crystal; space group; system; functional; remark; result
LuAgO2; P63/mmc; +2.25% shear strain between [0001] and [1-100]; HSE06 hybrid DFT; -; "mean NN distance 2.111 angstrom; shortest Lu–neighbor distance in the first coordination shell 2.243 angstrom; maximum first-shell bond length around lutetium 2.243 angstrom"
Rb2SbCl3F2; P-1; -; r2SCAN+rVV10; -; "Cl 3p PDOS per atom integrated over occupied states 5.6; occupied Cl 3p band centre relative to the VBM -2.24 eV; F 2p PDOS per atom integrated over occupied states 5.6; occupied F 2p band centre relative to the VBM -4.79 eV"
La2Ru2SnSi; P4mm; -; revTPSS; -; density of states N(E) averaged over approximately EF ± 0.2 eV 0.821 states/eV per atom
diamond-cubic germanium; Fd-3m; Ta substitutional (Ta_Ge), growth conditions giving the lowest defect formation energy; r2SCAN with HSE06 band edges; further charges may be stable; "defect formation energy of the +1 charge state for EF at the valence band edge 4.05 eV; defect formation energy of the -2 charge state for EF at the valence band edge 5.65 eV"
Ca3HgF8; Pm-3m; -; HSE06+BSE; -; "binding energy Eb of the lowest-energy direct exciton 1.941 eV; n_BSE(589 nm) 1.606"
Hf5Co4Ru; P4/mmm; -; r2SCAN meta-GGA; -; "saturation magnetization 0.29 T; spin polarization P at the Fermi energy 59 %"
Hf3NiAl3Ge2; P-62m; -; r2SCAN meta-GGA; -; "imaginary part of the dielectric constant due to interband transitions at 3 eV 18; imaginary part of the dielectric constant due to interband transitions at 5 eV 12"
K2Tl2ZnF6; C2/m; -; r2SCAN meta-GGA; -; "nearest-neighbour bond length d(Zn–F) 2.02 angstrom; nearest-neighbour bond length d(Tl–F) 2.59 angstrom; nearest-neighbour bond length d(K–F) 2.60 angstrom"